DFT results

formula  space group  system  functional  result  experiment
aluminum monophosphide  #44  with -1% equibiaxial strain applied parallel to (110)  revPBE  calculated maximum bandgap in the neighbourhood of the Fermi energy 1.518 eV; calculated occupied-unoccupied gap 1.518 eV  unstrained AlP (F-43m): band gap = 2.5 eV (300 K)
PbTlBO₃  #143  -  r2SCAN meta-GGA  calculated VBM–CBM gap 2.22 eV  -
alpha-SnO  P4/nmm  sheet, 5 layers  PBE+D3(BJ)  cleavage energy Ecl 0.58 J/m^2  -
Zn2SSe  P-4m2  -  DFT-LDA  calculated VBM–CBM gap 1.44 eV  -